Computed values

[r²SCAN with HSE06 band edges] scheelite-type WSrO4, substitutional lanthanum impurity at the strontium site (remark: further charges may be stable): charge-state transition level (0/+) referenced to the VBM = 4.65 eV, charge-state transition level (0/+) under the CBM = 1.39 eV